First-principles data

According to r²SCAN+U, scandium zirconium vanadium oxide (ScZrV2O6) [P1] has a mean Sc Bader volume of 8.5 Å³, a mean Zr Bader volume of 10.3 Å³, a mean V Bader volume of 8.9 Å³ and a mean O Bader volume of 12.8 Å³. At the r²SCAN level, intermetallic Hf4PdAu [P4/mmm] shows a mean Hf Bader volume of 17.3 Å³, a mean Pd Bader volume of 22.4 Å³ and a mean Au Bader volume of 24.6 Å³.